DFT results

[r²SCAN+rVV10, with polar phonons by Feynman's polaron] K₂Sc₂Se₃S (space group No. 11): mass of the holes' large polaron = 0.683 mₑ
[r²SCAN+rVV10, with polar phonons by Feynman's polaron] KScSeS (space group No. 166): mass of the holes' large polaron = 0.932 mₑ